DFT results

| compound | space group | system | method | remark | surface energy σ [J/m^2] |
|---|---|---|---|---|---|
| HfTi4N4 (hafnium titanium nitride) | #87 | (001) surface plane, t_film = 6.3 Å | rev-vdW-DF2 | doubtful: it includes the strain energy of another functional's geometry | 1.77 |